Simulation summary

At the DFT (PBEsol) level, LaAuS2 (P21/m) (+3.6% uniaxial strain along [100], other dimensions held) shows a lowest optical phonon at the zone centre (negative if imaginary) of 19.91 cm⁻¹, a mean electronic relative permittivity of 6.195 and a long-wavelength refractive index (mean over directions) of 2.489.
According to r2SCAN meta-GGA, Ba$_2$Fe$_2$OSe$_2$F$_2$ (I4/mmm) has a lowest optical phonon at the zone centre (negative if imaginary) of 74.72 cm⁻¹.
According to HSE06 hybrid DFT, CaZn2SiAs (I4mm) has a lowest optical phonon at the zone centre (negative if imaginary) of 48.22 cm⁻¹.
According to DFT (PBEsol), AuCuF$_6$ (R$\bar{3}$) (+1.5% shear strain between [0001] and [11-20]) has a lowest optical phonon at the zone centre (negative if imaginary) of 66.54 cm⁻¹.
At the r2SCAN meta-GGA level, ZnAlGaSe$_3$Te (P1) shows a lowest optical phonon at the zone centre (negative if imaginary) of 74.38 cm⁻¹, a mean electronic relative permittivity of 6.641 and a long-wavelength refractive index (mean over directions) of 2.577.
At the r2SCAN meta-GGA level, SrZn$_2$F$_6$ (P$\bar{3}$1m) (+1% uniaxial strain along [1-100]) shows a lowest optical phonon at the zone centre (negative if imaginary) of 90.93 cm⁻¹, a mean electronic relative permittivity of 2.182 and a long-wavelength refractive index (mean over directions) of 1.477.
According to DFT (PBEsol), MgGeP$_2$ (I$\bar{4}$2d) (+1.5% shear strain between [100] and [001]) has a lowest optical phonon at the zone centre (negative if imaginary) of 99.18 cm⁻¹.
At the DFT (PBEsol) level, CaRh$_2$GaSi (I4mm) shows a lowest optical phonon at the zone centre (negative if imaginary) of 152.7 cm⁻¹.
At the PET-OMat-S+D3(BJ) (machine-learned potential) level, Al3BN2P2 (P-4m2) (+2.4% biaxial strain in the (001) plane, other dimensions held) shows a lowest optical phonon at the zone centre (negative if imaginary) of 174.0 cm⁻¹.
At the r2SCAN meta-GGA level, BeZn$_3$TeS$_3$ (R3m) shows a lowest optical phonon at the zone centre (negative if imaginary) of 82.33 cm⁻¹.
At the PET-OMAD-S (machine-learned potential) level, Ge$_2$SnS$_2$Te (P3m1) shows a lowest optical phonon at the zone centre (negative if imaginary) of 48.85 cm⁻¹.
According to PET-OMat-S (machine-learned potential), CoFe$_8$ (I4/mmm) has a lowest optical phonon at the zone centre (negative if imaginary) of 181.2 cm⁻¹.
According to r2SCAN meta-GGA, Mn$_2$FeNi (Pmm2) has a lowest optical phonon at the zone centre (negative if imaginary) of 145.3 cm⁻¹.
At the DFT (PBEsol) level, Ag$_2$SiSe$_3$ (P2$_1$/c) (-2.4% uniaxial strain along [010]) shows a lowest optical phonon at the zone centre (negative if imaginary) of 27.20 cm⁻¹.
At the DFT-LDA level, Ag$_3$Te$_2$ (P$\bar{3}$m1) shows a lowest optical phonon at the zone centre (negative if imaginary) of 75.41 cm⁻¹.
At the PET-OMat-S (machine-learned potential) level, Sc$_2$VZnN (P4/mmm) shows a lowest optical phonon at the zone centre (negative if imaginary) of 113.6 cm⁻¹.